First-principles data

W3MoGeSi7 [P4mm]
functional: PET-MAD-S 1.6 (machine-learned potential)
unit-cell volume: 162.3 Å³
number of formula units Z: 1
volume per atom: 13.52 Å³

SrNbNO2 [I4cm]
functional: TPSS
remark: doubtful: the pseudopotential, basis or grid may have caused an error
unit-cell volume (Z = 4): 273.6 Å³

TaNbO₅ [Cm]
functional: MACE-MPA-0+D3(BJ) (machine-learned potential)
unit-cell volume: 242.6 Å³
number of formula units Z: 2

Ni₄In₂SnSb [Pm]
functional: hybrid DFT (HSE06)
unit-cell volume: 128.1 Å³
number of atoms in the cell: 8
volume per atom: 16.01 Å³